Task: estimate the PBEsol + SOC result for AlZnIr$_{2}$ [P4/mmm].
Answer: energy below which phonons contribute half of the electrical resistivity at 77 K 13 meV

Task: estimate the DFT-r2SCAN result for SnZrTe [P4/nmm].
Answer: EFG tensor eigenvalue V$_{zz}$ for Te -4.30 ×10²¹ V/m² and Te quadrupolar asymmetry parameter η$_{Q}$ 0.00